Calculated properties

Task: estimate the r2SCAN+U result for monoclinic Tl₂ZnV₃F₁₂ [C2/m].
Answer: magnetisation 0.29 T and spin polarisation at Fermi level 100 %

Q: What does AM05 give for tetragonal Mn₂AlSi [P4/mmm] (remark: doubtful: it includes the strain energy of another functional's geometry)?
A: The energy of formation is -0.37 eV per atom.

Q: What does PBEsol give for rhombohedral ordered Mg₀.₅Zn₀.₅GeO₃ [R3] (remark: doubtful)?
A: The hole mass (harmonic mean over directions) is 2.174 m_e.

Q: What does HSE06 give for a Sn atom occupying a Sb lattice site in triclinic ordered Sb₂Se₀.₇₅S₂.₂₅ [P1̄] (site 2i at 0.14 0.82 0.53)?
A: The transition level above valence band (+1/-1) is 0.59 eV and the transition level below conduction band (+1/-1) is 1.09 eV.